DFT results

Q: What does r2SCAN meta-GGA give for the (010) surface of Bi5Cu4S10 (C2/m) (ending in Bi5Cu4S10 over Bi5Cu4S10)?
A: The work function is 5.03 eV.